Computed values

We ran r²SCAN on InNi2Ba (#194) and found that its wavelength (dip in reflectance) is 650 nm and its reflectance (dip in reflectance) is 47 %.
When a (100)-oriented surface of Al2Pt2Th (#129) is calculated with r²SCAN, the work function is 4.06 eV.
In the lab, CsB3O5 (P212121) shows an optical gap of 7.42 eV (absorption edge). When CsB3O5 (#19) is calculated with revTPSS, the theoretical band gap is 5.74 eV.
We ran r2SCAN+rVV10 on Ta2WS6 (C2/m) and found that its theoretical band gap is 0.00 eV.
When V3ZrC4 (#221) is calculated with r²SCAN, the energy of formation is -0.52 eV per atom.
When In3Sb (#47) is calculated with r2SCAN+rVV10, the energy of formation is 0.04 eV per atom.
When a self-trapped electron polaron in Zn2HgMgSe4 (#121) is calculated with r2SCAN+rVV10 (remark: no self-trapped carrier was found), the trapping energy is 0.00 eV.
When the (10-17) surface of Ba6SnNb4O18 (R-3m) (ending in half a plane of O over Sn, from the bulk band edges) is calculated with r²SCAN, the surface electron affinity is 2.27 eV.
When Ti3CuGa2 (Cmmm) is calculated with r²SCAN, the log moment slope with log volume is 0.86 and the hydrostatic bulk modulus is 126 GPa.
When ZrScY2 (#99) is calculated with r²SCAN, the states at the Fermi level is 1.30 per eV per atom.
We ran r²SCAN on a (113)-oriented surface of BeCd24Mg7Te32 (#42) and found that its surface energy is 0.43 J/m².
We ran r²SCAN on GaIrNi (#156) (remark: metallic, and in good metals electrons carry most of the heat) and found that its bulk over shear modulus is 4.48, its longitudinal sound speed is 4.67 km/s, its transverse sound speed is 1.94 km/s, its mean sound speed is 2.19 km/s, its Debye temperature is 279 K and its minimum lattice thermal conductivity is 0.87 W/(m K).
We ran r2SCAN+rVV10 on AuCoTe4 (#12) and found that its electrons per atom (filled shells, Co 3d) is 8.0, its band centre from the Fermi level (filled shells, Co 3d) is -1.80 eV, its electrons per atom (filled shells, Au 5d) is 9.5, its band centre from the Fermi level (filled shells, Au 5d) is -4.94 eV, its electrons per atom (filled shells, Te 5s) is 1.9 and its band centre from the Fermi level (filled shells, Te 5s) is -11.67 eV.
When 1L PtSe2 on a Bi(0001) electrode is calculated with r2SCAN+rVV10, the unrelaxed work of separation is 0.319 J/m², the spacing is 3.11 Å, the work function of the contact is 3.98 eV and the change of vacuum level on adding the sheet is 0.536 eV.
We ran r²SCAN on Ru2InSr6O12 (#12) and found that its net moment is 0.24 μB per atom.
When a Ho substitutional on Sr in TiMg3SrN4 (#88) is calculated with r2SCAN with HSE06 band edges (remark: further charges may be stable), the emission width at 300 K (hole capture at charge 0) is 0.41 eV.
We ran r2SCAN+rVV10 on a (-112)-oriented surface of ordered GeSe0.875S0.125 (#2) (Se3S termination above 4 Se, from the bulk band edges) and found that its surface ionization energy is 5.32 eV.
We ran HSEsol on a (10-10)-cut slab of AgHf6Sb2 (thickness ≈ 13 Å, indices referred to the ordered cell, Sc substituted for the outermost Hf) and found that its work function is 3.72 eV.
We ran r2SCAN+rVV10 on a self-trapped electron polaron in Ga2CuAgTe2Se2 (#5) (remark: no self-trapped carrier was found) and found that its trapping energy is 0.00 eV.
When Co5Hf4Mg (#123) is calculated with r²SCAN, the elastic constant (C11) is 252 GPa, the elastic constant (C12) is 83.6 GPa, the elastic constant (C13) is 66.1 GPa, the elastic constant (C33) is 237 GPa, the elastic constant (C44) is 72.4 GPa and the elastic constant (C66) is 89.9 GPa.
We ran r2SCAN+rVV10 on K2Pu2HfSe6 (C2/m) and found that its field gradient Vzz (K) is -1.31 ×10²¹ V/m², its field gradient's asymmetry (K) is 0.19, its quadrupole coupling size (K) is 1.91 MHz, its highest NQR line (K) is 0.959 MHz, its field gradient Vzz (Hf) is -2.38 ×10²¹ V/m² and its field gradient's asymmetry (Hf) is 0.87.
We ran r²SCAN on MgLaBaSbO6 (#216) and found that its energy above hull is 50 meV/atom, its cohesive energy is 5.53 eV/atom, its density is 6.63 g/cm³ and its formation energy with spin-orbit coupling is -2.794 eV/atom.
When C24H32Lu2O22 (#2) is calculated with r2SCAN+rVV10, the volume is 9.3 Å³ per atom.
When a (01-12)-oriented surface of Ti2ScN3 (#164) is calculated with r²SCAN, the work function is 2.48 eV.
When FrNa2NbO4 (I-42m) is calculated with r²SCAN, the mean electron mass is 0.56 electron masses.
When BaGeF6 (R-3m) is calculated with r²SCAN, the elastic constant (C11) is 90.9 GPa, the elastic constant (C12) is 35.7 GPa, the elastic constant (C13) is 25.1 GPa, the elastic constant (C33) is 91.4 GPa, the elastic constant (C44) is 7.8 GPa and the elastic constant (C14) is -6.8 GPa.
When V2MnNiO7 (#5) is calculated with r2SCAN+U shifted to the HSE06 gap, the theoretical onset above band gap is 0.04 eV, the onset of direct absorption at 10 per μm is 2.55 eV, the direct absorption at 589 nm is 0.00 per μm and the efficiency of an ideal solar cell 0.5 μm thick by direct absorption is 12.4 %.
When B1 ThC is calculated with r²SCAN, the plasma energy is 3.4 eV, the root mean square Fermi speed is 0.47 ×10⁶ m/s, the coupling weighted logarithmic mean phonon energy is 21 meV, the coupling weighted root mean square phonon energy is 28 meV, the lambda times mean square phonon energy is 560 meV² and the phonon energy below which half of lambda lies is 28 meV.
We ran r2SCAN with HSE06 band edges on a F substitutional on O in Mo2ScCsO8 (#164) (2d site at (1/3, 2/3, 0.06)) (remark: further charges may be stable) and found that its zero phonon line (hole capture at charge 0) is 3.97 eV, its relaxation energy (hole capture at charge 0) is 1.30 eV, its mean phonon energy (hole capture at charge 0) is 82 meV, its lower bound on the Huang Rhys factor (hole capture at charge 0) is 15.8, its classical barrier to nonradiative capture (hole capture at charge 0) is 1.37 eV and its emission peak if radiative (hole capture at charge 0) is 2.67 eV.
We ran r2SCAN+rVV10 on MoVHf2N2 (#38) and found that its volume is 13.2 Å³ per atom.
We ran r²SCAN on Sn2Zr3 (#127) and found that its absorption of a small sphere in water (400 to 700 nm) is 15 μm²/μm³ and its absorption of a small sphere in water (700 to 1350 nm) is 6.2 μm²/μm³.
When AgWBa2O6 (#12) is calculated with LDA (remark: doubtful: it includes the strain energy of another functional's geometry), the energy of formation is -2.66 eV per atom.